Simulation summary

Compound; Space group; Theory; Average net Bader charge per Mn atom [e]; Average net Bader charge per Mo atom [e]; Average net Bader charge per Te atom [e]
MnMo6Te6; C2/m; r2SCAN+rVV10; 0.94; 0.45; -0.61